DFT results

KAuSe2 (P4/mbm) / HSE06+SOC / intrinsic carrier density at 900 K: 2.2e+16 per cm³
K₃AuO (potassium auride oxide) (No. 221) / r2SCAN+SOC (remark: The undoped crystal's own electrons and holes change the coefficient by 10 μV/K or more up to 10¹⁹ per cm³ at 600 K and up to 10²⁰ at 900 K, and the second set's often at heavier doping and lower temperature too. Those values, of which some even have their sign reversed, hang on the gap, and on giving electrons and holes the same relaxation time. r2SCAN usually makes a gap too narrow. HSE06 gives these bands a gap of 1.39 eV) / intrinsic carrier density at 600 K: 7.8e+17 per cm³ / intrinsic carrier density at 900 K: 1.1e+19 per cm³
SrAg2SiSe2S2 (C2) / HSE06+SOC / intrinsic carrier density at 900 K: 4.4e+15 per cm³
Cu2CdGeTeS3 (Cm) / HSE06+SOC / intrinsic carrier density at 600 K: 2.7e+14 per cm³ / intrinsic carrier density at 900 K: 2.8e+16 per cm³
Pd₂Ni₂TiZrHfAs₄ (No. 6) / HSE06+SOC / intrinsic carrier density at 300 K: 1.5e+20 per cm³ / intrinsic carrier density at 600 K: 2.1e+20 per cm³ / intrinsic carrier density at 900 K: 3.3e+20 per cm³
ordered W₀.₅Mo₀.₅Se₂ (No. 187) / r2SCAN+SOC (remark: The undoped crystal's own electrons and holes change the coefficient by 10 μV/K or more up to 10¹⁸ per cm³ at 900 K, and the second set's often at heavier doping and lower temperature too. Those values hang on the gap, and on giving electrons and holes the same relaxation time. r2SCAN usually makes a gap too narrow. HSE06 gives these bands a gap of 1.27 eV) / intrinsic carrier density at 600 K: 1.1e+16 per cm³ / intrinsic carrier density at 900 K: 5.6e+17 per cm³
Sc₂TeS₂ (No. 71) / HSE06+SOC / intrinsic carrier density at 900 K: 8.3e+15 per cm³
InBa₂SbSe₅ (No. 36) / r2SCAN+SOC (remark: The undoped crystal's own electrons and holes change the coefficient by 10 μV/K or more up to 10¹⁸ per cm³ at 900 K, and the second set's often at heavier doping and lower temperature too. Those values hang on the gap, and on giving electrons and holes the same relaxation time. r2SCAN usually makes a gap too narrow. HSE06 gives these bands a gap of 1.45 eV) / intrinsic carrier density at 600 K: 8.5e+14 per cm³ / intrinsic carrier density at 900 K: 7.6e+16 per cm³